DFT results

(110)-oriented Hg₂CdS₃ surface (space group Cmc2₁), HgCdS₂-terminated, with Hg₂S₂ beneath by r²SCAN+rVV10 => isotropic surface stress f (tensile positive) 0.2 N/m
(211)-oriented Y₆Pt₁₃Al₄ surface (space group Im-3m), Pt-terminated, with Y, half a plane of Al and Y₂Pt₂ beneath by r2SCAN => isotropic surface stress f (tensile positive) 1.2 N/m
(101)-oriented Sc₃FeC₄ surface (space group Immm), terminated by half a plane of Sc, with Sc and 2 C beneath by r2SCAN => isotropic surface stress f (tensile positive) 1.2 N/m